Simulation summary

When Fe₄Ge₃Mn (Im3̄m) is calculated with rVV10, the energy of mixing from Mn5Ge3 and Fe5Ge3 in the Im-3m structure is -41.17 meV/atom, the Poisson's ratio (Hill average) is 0.287, the longitudinal speed of sound in a polycrystal is 6.159 km/s, the transverse speed of sound in a polycrystal is 3.366 km/s and the elastic Debye temperature is 489.4 K.